First-principles data

When SrFeGa3 in Pm-3m is calculated with r2SCAN, the total magnetic moment per atom is 0.00 Bohr magnetons per atom.
We ran r2SCAN on monoclinic lanthanum disilicide in C2/m and found that its 400–700 nm absorption cross section per volume of a sphere in water in the small-particle limit is 14 μm²/μm³ and its 700–1350 nm absorption cross section per volume of a sphere in water in the small-particle limit is 6.0 μm²/μm³.
When cubic HfCoRhGa in F-43m is calculated with r2SCAN, the stiffness coefficient c11 is 258 GPa, the stiffness coefficient c12 is 149 GPa and the stiffness coefficient c44 is 93.4 GPa.
We ran r2SCAN on BaSrPdAg in Amm2 and found that its volume is 31.3 Å³/atom.